Compound & Symmetry & Case & Functional & Remark & Result \\
\hline
Nb2NiAs & P21/m & - & r2SCAN & - & formation enthalpy -0.55 eV/atom \\
Rb$_{3}$Ca$_{2}$I$_{2}$Cl$_{5}$ & #139 & - & r2SCAN+rVV10 & - & average net Bader charge per Rb atom 0.87 e; average net Bader charge per Ca atom 1.57 e; average net Bader charge per I atom -0.80 e; average net Bader charge per Cl atom -0.83 e \\
CdZnS$_{2}$ & #115 & electrons & r2SCAN + spin-orbit coupling & - & Seebeck coefficient S at T = 900 K and doping concentration 1e+18 cm⁻³ -420 uV/K; Seebeck coefficient S at T = 900 K and doping concentration 1e+19 cm⁻³ -229 uV/K; Seebeck coefficient S at T = 900 K and doping concentration 1e+20 cm⁻³ -83 uV/K \\
ErICl$_{2}$ & #12 & - & r2SCAN+rVV10 & - & electron effective mass 0.90 m0 \\
Ag$_{3}$MnO$_{4}$ & #15 & - & r2SCAN+U & - & B/G 6.07; longitudinal speed of sound 3.76 km s⁻¹; S-wave velocity V$_{S}$ 1.38 km s⁻¹; average acoustic velocity 1.57 km s⁻¹; Debye temperature θ$_{D}$ 193 K; minimum lattice thermal conductivity 0.62 W/mK \\
BaPO3F & P21/c & - & r2SCAN & - & electron occupation of the 5p subshell per barium atom 6.0; barium 5p band centre (filled states only, valence band top at zero) -10.02 eV; electron occupation of the 3p subshell per phosphorus atom 1.1; phosphorus 3p band centre (filled states only, valence band top at zero) -4.54 eV; electron occupation of the 2p subshell per oxygen atom 5.1; oxygen 2p band centre (filled states only, valence band top at zero) -2.13 eV \\
Mg$_{2}$SiSe$_{4}$ & #121 & at 600 K & r2SCAN+rVV10 & - & median heat-carrier MFP 20 nm; median group velocity of heat-carrying phonons 2.0 km s⁻¹; median relaxation time of heat-carrying phonons 9.5 ps \\
SrB2PtO6 & R-3 & -1.2% biaxial strain in the (0001) plane & PBEsol & - & cell volume per atom 11.4 Å³/atom \\
LaCuAl & #62 & - & r2SCAN & - & average net Bader charge per La atom 1.18 e; average net Bader charge per Cu atom -1.43 e; average net Bader charge per Al atom 0.25 e \\
Ge(SeO$_{3}$)$_{2}$(0001) surface & #147 & - & r2SCAN+rVV10 & - & surface energy 0.15 J/m^2 \\
CsBa2SnS4 & Cmcm & - & r2SCAN+rVV10 & - & calculated energy gap 0.00 eV \\
Cs3NaS2 & Ibam & - & r2SCAN+rVV10 & - & magnetization M 0.00 μ_B/atom \\
Mg$_{2}$GeSiN$_{4}$ & #31 & - & HSE06 & - & magnetization M 0.00 μ_B/atom \\
RbLiTlSe$_{2}$ & #12 & - & r2SCAN+rVV10 & - & N(E$_{F}$) including spin-orbit coupling 0.10 per eV per atom \\
W$_{3}$Mo(110) surface & #123 & 2 W termination above WMo & r2SCAN & - & work function φ 4.18 eV \\
amorphous hafnium zirconium tantalum aluminum oxide (Zr/(Hf+Zr+Ta+Al) = 0.24, Ta/(Hf+Zr+Ta+Al) = 0.15, Al/(Hf+Zr+Ta+Al) = 0.09) & - & - & r2SCAN+rVV10 & a learned potential made the glass; this method failed its lab check; its conductivities tend to be low & thermal conductivity (Allen-Feldman, 600 K) 1.02 W/mK \\
Sn$_{2}$HfSiO$_{8}$ & #12 & - & r2SCAN & - & softest optical mode frequency at q = 0 (negative if unstable) 70.60 1/cm \\
Cd$_{2}$HgSSe$_{2}$ & #1 & - & MACE-MPA-0 (machine-learned potential) & - & polycrystalline shear wave velocity 1.500 km s⁻¹; Θ$_{D}$ (elastic) 163.4 K \\
AgCuPu2O8 & P-1 & - & r2SCAN & - & energy above the hull (EAH) 97 meV per atom; cohesive energy 4.87 eV/atom; density 8.45 g cm⁻³; DFT+SOC formation energy -1.940 eV/atom \\
C$_{20}$H$_{16}$ & #2 & at 3 GPa & rVV10 & doubtful & electron effective mass 3.22 m0 \\
MgCdSn$_{2}$As$_{4}$ & #82 & - & r2SCAN+rVV10 & - & average on-site IFC (Mg) 95 N/m; average on-site IFC (Cd) 88 N/m; average on-site IFC (Sn) 166 N/m; average on-site IFC (As) 143 N/m \\
barium indate & #121 & - & r2SCAN & - & largest longitudinal component of the piezoelectric stress tensor in any direction 1.07 C m⁻²; largest longitudinal piezoelectric charge coefficient 14.0 pC/N; maximum shear piezoelectric coefficient d 24.8 pC/N; unsigned hydrostatic piezo coefficient d$_{h}$ 0.0 pC/N; longitudinal piezoelectric g constant maximised over direction 84.8 mV m/N; largest electromechanical coupling k_t² 5.1 % \\
TlSbSe$_{2}$ & #2 & - & r2SCAN+rVV10 & - & r2SCAN-BTE phonon thermal conductivity at 300 K, maximised over all directions 0.67 W/mK \\
LaCu6 & Pnma & - & r2SCAN & - & principal EFG component V$_{zz}$ at the La site 1.40 ×10²¹ V/m²; asymmetry parameter η of the La EFG tensor 0.01; La NQCC (absolute value) 6.96 MHz; highest nuclear quadrupole resonance frequency of lanthanum 1.49 MHz \\